Computed values

crystal, space group, theory, remark, result
orthorhombic MoRe2B6, Cmcm, DFT-r2SCAN, -, magnetic moment per formula unit 0.00 μB
tetragonal Hf4O5, I4/m, DFT-r2SCAN, -, net moment per formula unit 0.00 μB
monoclinic NaH2AsO4, Cc, r2SCAN+rVV10, -, net moment 0.00 μB per formula unit
monoclinic HfVSe4, Pc, DFT-r2SCAN, another spin order may be lower, total spin moment per formula unit 1.02 μB
orthorhombic CsNiGe, Pnma, DFT-r2SCAN, -, total spin moment per formula unit 0.00 μB
tetragonal UAsS, P4/nmm, DFT-r2SCAN, -, net moment per formula unit 2.69 μB
monoclinic Lu4O5S, C2/c, DFT-r2SCAN, -, total magnetic moment per formula unit 0.00 μB
monoclinic Cs2PbCrCl6, C2/c, r2SCAN+U+rVV10, the magnetic order is undecided, net moment 4.0 μB/formula unit
Mn2Co2Al7, C2/m, mBEEF, other calculations of this phase find no net moment, net magnetic moment 6.46 μB per formula unit
orthorhombic Co2Al2SiGe, Imma, PBEsol+SOC, another spin order may be lower, net magnetic moment per formula unit 0.83 μB
trigonal Hf2WO7, P-3, DFT-PBE, -, magnetic moment 0.00 μB/formula unit
triclinic Cs3Cr3Bi7Sb2, P1, DFT-r2SCAN, -, magnetic moment per formula unit 0.00 μB
hexagonal Zr6SiSb2, P-62m, DFT-r2SCAN, -, total magnetic moment 0.00 μB per formula unit
monoclinic RuSb3O7, C2, r2SCAN+rVV10, the magnetic order is undecided, net magnetic moment per formula unit 1.00 μB
perovskite-type SmRh3B, -, WC, -, magnetic moment 4.81 μB per formula unit
orthorhombic MoBr3 (molybdenum tribromide), Pmmn, vdW-DF-cx, in its own antiferromagnetic order, magnetic moment 0.00 μB per formula unit
tetragonal PuAuSbH, P4/nmm, DFT-r2SCAN, -, total magnetic moment 0.00 μB per formula unit
cubic Mg7PdPb4, P-43m, DFT-r2SCAN, -, total spin moment 0.00 μB per formula unit
cubic Y12Ni6Au, Im-3, DFT-r2SCAN, -, net magnetic moment 3.06 μB per formula unit
monoclinic Al3PSe3, Pm, DFT-r2SCAN, -, net magnetic moment 0.00 μB per formula unit
tetragonal CaCoGa3, I4mm, DFT-r2SCAN, -, net magnetic moment 0.00 μB/formula unit
CuZn2O3, Imm2, PW91, -, total magnetic moment 0.00 μB per formula unit
anti-La2O3-type Mg3Sb2, -, DFT-r2SCAN, -, net moment 0.00 μB per formula unit
FeBiO4, I41/a, DFT-HSE06, other calculations of this phase find no net moment, total magnetic moment per formula unit 5.00 μB